zero-dimensional perovskite Cs4PbBr6 (R-3c) / HSEsol / cell volume (hexagonal axes) 2765 Å³ / number of atoms in the cell 66 / volume per atom 41.89 Å³
B3AlSb3As (Pmm2) / PET-OMat-S (machine-learned potential) / conventional cell volume 158.2 Å³ / number of formula units Z 1
intermetallic V4MnIr5 (P4/mmm) / DFT-PBEsol / volume of the unit cell (Z = 1) 132.5 Å³
AlB2-type VB2 / MS2 / conventional cell volume 23.19 Å³ / number of formula units Z 1
PtAgIn6 (P-6m2) / MS0 / conventional cell volume 185.4 Å³ / number of formula units Z 1
Ag15Ta14O42 (P-1) / DFT-r2SCAN / volume of the unit cell 864.8 Å³ / number of atoms in the cell 71
TiMnAuP (P4/nmm) / r2SCAN+rVV10 / volume of the unit cell (Z = 12) 690.2 Å³
Ta3W2V (P4/mmm) / DFT-PBEsol / unit cell volume (Z = 1) 97.03 Å³
Li4Mn4CN2S (P4/mmm) / DFT-r2SCAN / cell volume (Z = 1) 137.5 Å³ / volume per atom 11.46 Å³
scandium aluminum silicide ScAlSi2 (P-3m1) / DFT-HSE06 / conventional cell volume 142.0 Å³ / number of formula units Z 2 / volume per atom 17.75 Å³
tetragonal BiOBr (P4/nmm) / SevenNet-l3i5+D3(BJ) (machine-learned potential) / unit-cell volume (Z = 2) 123.9 Å³ / volume per atom 20.65 Å³
strontium hafnium titanium oxide Sr2HfTiO6 (Amm2) / DFT-PBE / cell volume 269.9 Å³ / number of formula units Z 2